Formula & Symmetry & System & Method & E$_{surf}$ [J/m^2] \\
\hline
ZrPdGa$_{2}$ & Pnma, orthorhombic & (211)-oriented surface & r2SCAN & 1.51 \\